Simulation summary

Na3Fe(PO4)2 (space group C2/c, No. 15) by r²SCAN+U => F_vib including zero-point energy at 50 K 80 meV atom⁻¹, F_vib including zero-point energy at 100 K 79 meV atom⁻¹, F_vib including zero-point energy at 200 K 70 meV atom⁻¹, F_vib including zero-point energy at 298 K 54 meV atom⁻¹, F_vib including zero-point energy at 600 K -29 meV atom⁻¹, F_vib including zero-point energy at 1000 K -191 meV atom⁻¹
Y4RhAl (space group F-43m, No. 216) by DFT (r2SCAN) => F_vib including zero-point energy at 50 K 24 meV atom⁻¹, F_vib including zero-point energy at 100 K 19 meV atom⁻¹, F_vib including zero-point energy at 200 K -5 meV atom⁻¹, F_vib including zero-point energy at 298 K -39 meV atom⁻¹, F_vib including zero-point energy at 600 K -190 meV atom⁻¹, F_vib including zero-point energy at 1000 K -449 meV atom⁻¹
BaAl2Cl8 (barium tetrachloroaluminate) (space group P2/c, No. 13) by r²SCAN+rVV10 => F_vib including zero-point energy at 50 K 35 meV atom⁻¹, F_vib including zero-point energy at 100 K 29 meV atom⁻¹, F_vib including zero-point energy at 200 K 5 meV atom⁻¹, F_vib including zero-point energy at 298 K -28 meV atom⁻¹, F_vib including zero-point energy at 600 K -172 meV atom⁻¹, F_vib including zero-point energy at 1000 K -422 meV atom⁻¹
CsPdF3 (space group Pm-3m, No. 221) by DFT (r2SCAN) => F_vib including zero-point energy at 50 K 35 meV atom⁻¹, F_vib including zero-point energy at 100 K 31 meV atom⁻¹, F_vib including zero-point energy at 200 K 13 meV atom⁻¹, F_vib including zero-point energy at 298 K -15 meV atom⁻¹, F_vib including zero-point energy at 600 K -144 meV atom⁻¹, F_vib including zero-point energy at 1000 K -374 meV atom⁻¹
LaPdGe2 (space group Cmcm, No. 63) by DFT (r2SCAN) => F_vib including zero-point energy at 50 K 24 meV atom⁻¹, F_vib including zero-point energy at 100 K 18 meV atom⁻¹, F_vib including zero-point energy at 200 K -5 meV atom⁻¹, F_vib including zero-point energy at 298 K -40 meV atom⁻¹, F_vib including zero-point energy at 600 K -192 meV atom⁻¹, F_vib including zero-point energy at 1000 K -453 meV atom⁻¹
KNaV2O6 (space group C2/c, No. 15) by DFT (r2SCAN) => F_vib including zero-point energy at 50 K 68 meV atom⁻¹, F_vib including zero-point energy at 100 K 66 meV atom⁻¹, F_vib including zero-point energy at 200 K 54 meV atom⁻¹, F_vib including zero-point energy at 298 K 34 meV atom⁻¹, F_vib including zero-point energy at 600 K -61 meV atom⁻¹, F_vib including zero-point energy at 1000 K -243 meV atom⁻¹
CePtIn (space group P-62m, No. 189) by DFT (r2SCAN) => F_vib including zero-point energy at 50 K 17 meV atom⁻¹, F_vib including zero-point energy at 100 K 10 meV atom⁻¹, F_vib including zero-point energy at 200 K -20 meV atom⁻¹, F_vib including zero-point energy at 298 K -62 meV atom⁻¹, F_vib including zero-point energy at 600 K -234 meV atom⁻¹, F_vib including zero-point energy at 1000 K -523 meV atom⁻¹
DyCoSn2 (space group P-1, No. 2) by DFT (r2SCAN) => F_vib including zero-point energy at 50 K 23 meV atom⁻¹, F_vib including zero-point energy at 100 K 17 meV atom⁻¹, F_vib including zero-point energy at 200 K -8 meV atom⁻¹, F_vib including zero-point energy at 298 K -45 meV atom⁻¹, F_vib including zero-point energy at 600 K -201 meV atom⁻¹, F_vib including zero-point energy at 1000 K -468 meV atom⁻¹
Sr3InRhO6 (space group R-3c, No. 167) by DFT (r2SCAN) => F_vib including zero-point energy at 50 K 54 meV atom⁻¹, F_vib including zero-point energy at 100 K 52 meV atom⁻¹, F_vib including zero-point energy at 200 K 41 meV atom⁻¹, F_vib including zero-point energy at 298 K 22 meV atom⁻¹, F_vib including zero-point energy at 600 K -77 meV atom⁻¹, F_vib including zero-point energy at 1000 K -264 meV atom⁻¹
MnAl2O4 (manganese aluminate) (space group Imma, No. 74) by r²SCAN+U => F_vib including zero-point energy at 50 K 79 meV atom⁻¹, F_vib including zero-point energy at 100 K 79 meV atom⁻¹, F_vib including zero-point energy at 200 K 74 meV atom⁻¹, F_vib including zero-point energy at 298 K 62 meV atom⁻¹, F_vib including zero-point energy at 600 K -5 meV atom⁻¹, F_vib including zero-point energy at 1000 K -149 meV atom⁻¹
Cu2CdGeTe3S (space group Cm, No. 8) by r²SCAN+rVV10 => F_vib including zero-point energy at 50 K 25 meV atom⁻¹, F_vib including zero-point energy at 100 K 19 meV atom⁻¹, F_vib including zero-point energy at 200 K -6 meV atom⁻¹, F_vib including zero-point energy at 298 K -42 meV atom⁻¹, F_vib including zero-point energy at 600 K -196 meV atom⁻¹, F_vib including zero-point energy at 1000 K -460 meV atom⁻¹
Ca2MgAs2 (space group Cmc2_1, No. 36) by r²SCAN+rVV10 => F_vib including zero-point energy at 50 K 32 meV atom⁻¹, F_vib including zero-point energy at 100 K 29 meV atom⁻¹, F_vib including zero-point energy at 200 K 11 meV atom⁻¹, F_vib including zero-point energy at 298 K -18 meV atom⁻¹, F_vib including zero-point energy at 600 K -149 meV atom⁻¹, F_vib including zero-point energy at 1000 K -381 meV atom⁻¹
Sr3InCrO6 (space group R-3c, No. 167) by r²SCAN+U => F_vib including zero-point energy at 50 K 55 meV atom⁻¹, F_vib including zero-point energy at 100 K 53 meV atom⁻¹, F_vib including zero-point energy at 200 K 42 meV atom⁻¹, F_vib including zero-point energy at 298 K 23 meV atom⁻¹, F_vib including zero-point energy at 600 K -73 meV atom⁻¹, F_vib including zero-point energy at 1000 K -259 meV atom⁻¹
CuP2O6 (copper metaphosphate) (space group C2/c, No. 15) by DFT (r2SCAN) => F_vib including zero-point energy at 50 K 97 meV atom⁻¹, F_vib including zero-point energy at 100 K 95 meV atom⁻¹, F_vib including zero-point energy at 200 K 87 meV atom⁻¹, F_vib including zero-point energy at 298 K 74 meV atom⁻¹, F_vib including zero-point energy at 600 K 1 meV atom⁻¹, F_vib including zero-point energy at 1000 K -146 meV atom⁻¹
KSmHP3O10 (space group P-1, No. 2) by DFT (r2SCAN) => F_vib including zero-point energy at 50 K 103 meV atom⁻¹, F_vib including zero-point energy at 100 K 102 meV atom⁻¹, F_vib including zero-point energy at 200 K 93 meV atom⁻¹, F_vib including zero-point energy at 298 K 78 meV atom⁻¹, F_vib including zero-point energy at 600 K 2 meV atom⁻¹, F_vib including zero-point energy at 1000 K -148 meV atom⁻¹
NiCr2Se4 (space group C2/m, No. 12) by DFT (r2SCAN) => F_vib including zero-point energy at 50 K 32 meV atom⁻¹, F_vib including zero-point energy at 100 K 28 meV atom⁻¹, F_vib including zero-point energy at 200 K 11 meV atom⁻¹, F_vib including zero-point energy at 298 K -18 meV atom⁻¹, F_vib including zero-point energy at 600 K -148 meV atom⁻¹, F_vib including zero-point energy at 1000 K -379 meV atom⁻¹
Ba2AgP (space group R-3m, No. 166) by r²SCAN+rVV10 => F_vib including zero-point energy at 50 K 16 meV atom⁻¹, F_vib including zero-point energy at 100 K 7 meV atom⁻¹, F_vib including zero-point energy at 200 K -26 meV atom⁻¹, F_vib including zero-point energy at 298 K -71 meV atom⁻¹, F_vib including zero-point energy at 600 K -253 meV atom⁻¹, F_vib including zero-point energy at 1000 K -555 meV atom⁻¹
antiperovskite Sc3InN (space group Pm-3m, No. 221) by DFT (r2SCAN) => F_vib including zero-point energy at 50 K 46 meV atom⁻¹, F_vib including zero-point energy at 100 K 44 meV atom⁻¹, F_vib including zero-point energy at 200 K 32 meV atom⁻¹, F_vib including zero-point energy at 298 K 10 meV atom⁻¹, F_vib including zero-point energy at 600 K -97 meV atom⁻¹, F_vib including zero-point energy at 1000 K -297 meV atom⁻¹
Al2Si2O7 (space group C2/c, No. 15) by DFT (r2SCAN) => F_vib including zero-point energy at 50 K 100 meV atom⁻¹, F_vib including zero-point energy at 100 K 100 meV atom⁻¹, F_vib including zero-point energy at 200 K 95 meV atom⁻¹, F_vib including zero-point energy at 298 K 86 meV atom⁻¹, F_vib including zero-point energy at 600 K 27 meV atom⁻¹, F_vib including zero-point energy at 1000 K -102 meV atom⁻¹
Na2Fe2OSe2 (space group I4/mmm, No. 139) by DFT (r2SCAN) => F_vib including zero-point energy at 50 K 33 meV atom⁻¹, F_vib including zero-point energy at 100 K 29 meV atom⁻¹, F_vib including zero-point energy at 200 K 11 meV atom⁻¹, F_vib including zero-point energy at 298 K -18 meV atom⁻¹, F_vib including zero-point energy at 600 K -148 meV atom⁻¹, F_vib including zero-point energy at 1000 K -381 meV atom⁻¹
CaInVF6 (space group P312, No. 149) by r²SCAN+U => F_vib including zero-point energy at 50 K 43 meV atom⁻¹, F_vib including zero-point energy at 100 K 38 meV atom⁻¹, F_vib including zero-point energy at 200 K 20 meV atom⁻¹, F_vib including zero-point energy at 298 K -8 meV atom⁻¹, F_vib including zero-point energy at 600 K -133 meV atom⁻¹, F_vib including zero-point energy at 1000 K -356 meV atom⁻¹
MgZnSe2 (space group Cm, No. 8) by r²SCAN+rVV10 => F_vib including zero-point energy at 50 K 32 meV atom⁻¹, F_vib including zero-point energy at 100 K 27 meV atom⁻¹, F_vib including zero-point energy at 200 K 8 meV atom⁻¹, F_vib including zero-point energy at 298 K -23 meV atom⁻¹, F_vib including zero-point energy at 600 K -159 meV atom⁻¹, F_vib including zero-point energy at 1000 K -398 meV atom⁻¹
CdGeAsP (space group I212121) by DFT (r2SCAN) => F_vib including zero-point energy at 50 K 34 meV atom⁻¹, F_vib including zero-point energy at 100 K 30 meV atom⁻¹, F_vib including zero-point energy at 200 K 10 meV atom⁻¹, F_vib including zero-point energy at 298 K -19 meV atom⁻¹, F_vib including zero-point energy at 600 K -152 meV atom⁻¹, F_vib including zero-point energy at 1000 K -388 meV atom⁻¹
MgHf2O5 (space group Cmcm, No. 63) by DFT (r2SCAN) => F_vib including zero-point energy at 50 K 67 meV atom⁻¹, F_vib including zero-point energy at 100 K 66 meV atom⁻¹, F_vib including zero-point energy at 200 K 57 meV atom⁻¹, F_vib including zero-point energy at 298 K 41 meV atom⁻¹, F_vib including zero-point energy at 600 K -45 meV atom⁻¹, F_vib including zero-point energy at 1000 K -214 meV atom⁻¹